Calculated properties

[r²SCAN+D3(BJ)] N in P63/mmc (remark: doubtful: two programs disagree under rev-vdW-DF2): unit cell volume (4 atoms) = 80.40 Å³, volume per atom = 20.10 Å³
[r²SCANh] stannite Cu2HgGeS4 in I-42m: cell volume V (16 atoms) = 317.3 Å³
[DFT-PBE] Li6Sb2Se5S in P1, No. 1: cell volume V (14 atoms) = 326.3 Å³, volume per atom = 23.30 Å³
[DFT-r2SCAN] V2Se3 in P2_1/m, No. 11: volume of the conventional unit cell (Z = 2) = 200.3 Å³